formula; symmetry; method; energy above hull [meV/atom]; cohesive energy [eV/atom]; density [g/cm³]
KTc2O2F9; P2/c; r2SCAN+rVV10; 0.0; 4.37; 3.86